Computed values

DFT-LDA run on Ga3AlAs3Sb (#160) finished: formation energy = -0.3 eV per atom
optB88-vdW run on Ca-La-Ir compound Ca2La2Ir (#123) finished: density of states within about 0.2 eV of the Fermi level = 0.842 states/eV per atom
r²SCAN+rVV10 run on Ba-Bi compound BaBi3 (#12) finished: mean Bader charge (Ba) = 1.26 e, mean Bader charge (Bi) = -0.42 e
r²SCAN+D3(BJ) run on SeS3 (P1) finished: volume = 26 Å³ per atom
r²SCAN run on Sr-Rh-Cu-Ga compound Sr2RhCu3Ga4 (#115) finished: states at the Fermi level per eV per atom of its element (Sr 4d) = 0.44, states at the Fermi level per eV per atom of its element (Rh 4d) = 0.68, states at the Fermi level per eV per atom of its element (Cu 3d) = 0.12, states at the Fermi level per eV per atom of its element (Ga 4s) = 0.046, states at the Fermi level per eV per atom of its element (Ga 4p) = 0.53
rev-vdW-DF2 run on Zr-Mo-W compound ZrMoW (#74) (remark: doubtful: it includes the strain energy of another functional's geometry) finished: formation energy = -0.1 eV per atom
r²SCAN run on AgBiSF2 (#63) finished: field gradient Vzz (Ag) = -24.5 ×10²¹ V/m², field gradient's asymmetry (Ag) = 0.02, field gradient Vzz (Bi) = 38.4 ×10²¹ V/m², field gradient's asymmetry (Bi) = 0.86, quadrupole coupling size (Bi) = 392 MHz, highest NQR line (Bi) = 61.2 MHz
r²SCAN run on CuCo3S8 (R-3) finished: field gradient Vzz (Cu) = 0.69 ×10²¹ V/m², field gradient's asymmetry (Cu) = 0.00, quadrupole coupling size (Cu) = 3.70 MHz, highest NQR line (Cu) = 1.85 MHz, field gradient Vzz (Co) = 1.89 ×10²¹ V/m², field gradient's asymmetry (Co) = 0.98
r²SCAN with HSE06 band edges run on YIn3/4H-SiC (000-1) (remark: this method failed its lab check) finished: electron barrier = 2.82 eV, hole barrier = 0.31 eV
r²SCAN run on Ca16Si17N34 (#216) finished: states at the Fermi level = 0.22 per eV per atom
r²SCAN run on Y-Ag-Sn compound Y3Ag2Sn (#65) finished: unscreened plasma energy of free electrons = 3.63 eV, least unscreened plasma energy over polarisations = 3.47 eV, lowest plasmon = 11.72 eV, sunlight absorbed by an opaque piece = 48 %, daylight through a 10 nm film = 31 %, width of hyperbolic range = 0.00 eV
r²SCAN+rVV10 run on AsPS3 (#46) finished: mean electron effective mass = 0.78 electron masses
r²SCAN with HSE06 band edges run on NbSi2/InGaAs2 (001) (remark: this method failed a lab check: a barrier's change between two contacts on one III–V crystal; this method failed a lab check: a barrier's change between two nitrides or other such compounds on Si or Ge) finished: electron barrier = -0.23 eV, hole barrier = 0.75 eV
r²SCAN run on Ag12Ga3Sn (P4/mmm), Pb substituting for Ga (site 2 of 2), 1 in 6 (remark: doubtful) finished: substitution energy = 0.5 eV
r²SCAN run on Pd-Cu-Ag compound Pd4CuAg3 (#139) finished: states at the Fermi level = 0.41 per eV per atom
PBEsol+DMFT run on dimanganese nitride (#162), C_N (site 1 of 2), 1 in 9 finished: largest lasting moment of a d shell in the paramagnet = 2.785 μB, largest instantaneous moment of a d shell = 3.213 μB
HSE06 with spin–orbit coupling run on BaSb2Xe5F22 (#69), mobile holes (h⁺) (remark: The holes are so heavy that they may hop rather than move in bands, which the calculation assumes) finished: Seebeck coefficient at 900 K (doping 1e+18 per cm³) = 717 μV/K, Seebeck coefficient at 900 K (doping 1e+19 per cm³) = 518 μV/K, Seebeck coefficient at 900 K (doping 1e+20 per cm³) = 318 μV/K, Seebeck coefficient at 900 K (doping 1e+21 per cm³) = 106 μV/K
GGA-PBEsol run on calcium cobalt antimonide CaCoSb2 (#129), at 4 GPa (remark: doubtful: the k-mesh, or the interpolation on it, may be too coarse) finished: magnetocrystalline anisotropy (positive for an easy axis) = 0.008 meV/atom, magnetocrystalline anisotropy per volume (positive for an easy axis) = 0.061 MJ/m³
HSE run on BaSn2O3 (C2/c) finished: shortest distance from Sn to its first shell of neighbours = 2.046 Å, longest distance from Sn to its first shell of neighbours = 2.101 Å
r²SCAN run on LaScGa3 (Cmcm) finished: electrons per atom (filled shells, La 5d) = 2.1, band centre from the Fermi level (filled shells, La 5d) = -1.87 eV, electrons per atom (filled shells, La 4f) = 0.1, band centre from the Fermi level (filled shells, La 4f) = -1.43 eV, electrons per atom (filled shells, Sc 3d) = 1.6, band centre from the Fermi level (filled shells, Sc 3d) = -1.24 eV
r²SCAN run on Y-Sc-Zn compound Y2ScZn (#44) finished: plasma frequency = 2.29 eV, rms Fermi velocity = 2.35 ×10⁵ m/s, resistivity times mean free path = 24.7 ×10⁻¹⁶ Ω m², lowest plasma frequency = 1.61 eV, highest plasma frequency = 3.00 eV, resistivity times mean free path along best axis = 16.9 ×10⁻¹⁶ Ω m²
rVV10 run on CuAlCOCl4 (#2) finished: formation energy = -1.2 eV per atom
r²SCAN run on wurtzite-derived magnesium germanium nitride finished: density = 4.42 g/cm³, energy above competing phases = -255 meV/atom, cohesive energy = 4.53 eV/atom [experimental value: density 4.41 g/cm³ (X-ray density, X-ray powder diffraction)]
HSE06 with spin–orbit coupling run on Zn2Si2AsP3 (#5) finished: undoped carriers of each sign (900 K) = 5.6e+14 per cm³
the study of a defect in HSE06 (with r²SCAN's lattice and size correction) run on Be2GeSiN4 (#82), Si_i finished: defect's acceptor level by HSE06, above the valence-band top = 4.59 eV
a dielectric-dependent hybrid with spin–orbit coupling run on KNbO3/BiInO3 heterojunction (substrate: KNbO3(001)) finished: hole barrier from the first layer into the second = -0.685 eV, computed first layer's gap = 2.889 eV, computed second layer's gap = 3.567 eV
r²SCAN run on calcium aluminum silicide Ca4AlSi3 (#25) (remark: metallic, and in good metals electrons carry most of the heat) finished: bulk over shear modulus = 1.31, longitudinal sound speed = 6.76 km/s, transverse sound speed = 4.16 km/s, mean sound speed = 4.59 km/s, Debye temperature = 468 K, minimum lattice thermal conductivity = 0.98 W/(m K)
G₀W₀@r²SCAN (with r²SCAN's spin-orbit coupling added) run on ZnBe2Te3 (P3m1) finished: computed least direct gap by G0W0 with spin-orbit coupling = 3.45 eV, computed excess of the least direct gap over the band gap by G0W0 with spin-orbit coupling = 0.83 eV
r²SCAN+rVV10 shifted to the HSE06 gap run on tetradymite-type Sb2Te2Se (#166) finished: computed onset above band gap = 0.37 eV, onset of direct absorption at 10 per μm = 1.13 eV, direct absorption at 589 nm = 77 per μm, efficiency of an ideal solar cell 0.5 μm thick by direct absorption = 6.2 %
r²SCAN with spin–orbit coupling run on AgZnAsO4 (#82), n-type conduction finished: Seebeck coefficient at 300 K (doping 1e+18 per cm³) = -361 μV/K, Seebeck coefficient at 300 K (doping 1e+19 per cm³) = -175 μV/K, Seebeck coefficient at 300 K (doping 1e+20 per cm³) = -51 μV/K
r²SCAN run on neodymium metaborate (#15) finished: highest phonon frequency = 1570 cm-1, highest longitudinal phonon frequency at gamma = 1570 cm-1, mean phonon frequency = 603 cm-1, Debye temperature of the mean phonon frequency = 1157 K, widest phonon gap = 42 cm-1, zero point energy = 112.2 meV/atom
r²SCAN+rVV10 run on RbTi2Br9 (P2/c) finished: formation energy = -1.5 eV per atom